DFT results

Q: What does PBE0 give for the complex formed by a vacancy on the hafnium sublattice and a titanium dopant on a hafnium site (V_{Hf}–Ti_{Hf}) in HfO2 [#29] (remark: Ti_Hf–v_Hf(-6) may not be converged; Ti_Hf–v_Hf can rearrange into a lower defect; v_Hf(-4) may not be converged; v_Hf can rearrange into a lower defect)?
A: The binding energy of the complex for Ti_{Hf}^2- + V_{Hf}^4- → (Ti_{Hf}-V_{Hf})^6- (energy cost of separating the pair) is -0.96 eV.

Q: What does HSE06 give for the complex formed by a magnesium dopant on a gallium site and an indium dopant on a gallium site (Mg_{Ga}–In_{Ga}) in GaN?
A: The binding energy of the complex for In_{Ga}^0 + Mg_{Ga}^1- → (In_{Ga}-Mg_{Ga})^1- (energy cost of separating the pair) is -0.02 eV.

Task: estimate the HSE06 result for the complex formed by an oxygen dopant on a carbon site and an oxygen dopant on a carbon site (O_{C}–O_{C}) in 3C-SiC.
Answer: binding energy of the complex for EF at the VBM (energy cost of separating the pair) -1.60 eV, binding energy of the complex for EF at midgap (energy cost of separating the pair) -0.81 eV, binding energy of the complex for EF at the CBM (energy cost of separating the pair) 0.70 eV and binding energy of the complex for neutral pair from neutral constituents (energy cost of separating the pair) 0.70 eV